Simulation summary

r2SCAN+SOC predicts that NaBaTi2O6 (P4/mmm) has a unit cell volume (Z = 1) of 121.7 Å³.

r2SCAN predicts that YSiTe3 (R-3) has a unit cell volume (hexagonal axes) of 1046 Å³ and a number of atoms in the cell of 30.

r2SCANh gives V6O13 (C2/m) a unit cell volume of 430.2 Å³ and a number of formula units Z of 2.

PET-MAD-S 1.6 (machine-learned potential) predicts that NbVO5 (Cm) has a unit cell volume (14 atoms) of 183.9 Å³.

r2SCAN gives BaPrAlTiO6 (P4mm) a unit cell volume (Z = 1) of 117.8 Å³.

PBEsol predicts that BaPbZrSnO6 (Pmmm) has a unit cell volume (10 atoms) of 141.4 Å³ and a volume per atom of 14.14 Å³.

r2SCAN predicts that InGa3NAs3 (Pm) has a unit cell volume of 165.0 Å³ and a number of formula units Z of 1.

r2SCAN+rVV10 predicts that CrClF (Pmmn) has a unit cell volume of 108.7 Å³ and a number of formula units Z of 2.

PET-OMAD-S+D3(BJ) (machine-learned potential) predicts that HfTiI8 (P2) has a unit cell volume of 340.0 Å³ and a number of formula units Z of 1.

HISS gives HfZr3Au2 (P4mm) a unit cell volume (6 atoms) of 125.9 Å³.

MACE-MPA-0 (machine-learned potential) predicts that Zr3CuZn2 (P4/mmm) has a unit cell volume (6 atoms) of 109.0 Å³.

MS-B86bl gives B4As3P (Cm) a unit cell volume (Z = 2) of 213.2 Å³.

PBEsol predicts that Mn2WSi (Fm-3m) has a unit cell volume (16 atoms) of 188.5 Å³ and a volume per atom of 11.78 Å³.

r2SCAN+U gives CaCo(SO4)2 (C2/m) a unit cell volume (24 atoms) of 296.9 Å³.

PBEsol gives Ti3Pt3Ge2Si (C222) a unit cell volume (36 atoms) of 620.2 Å³ and a volume per atom of 17.23 Å³.

r2SCAN predicts that Sc2Zr3N4 (P-3m1) has a unit cell volume of 118.2 Å³ and a number of atoms in the cell of 9.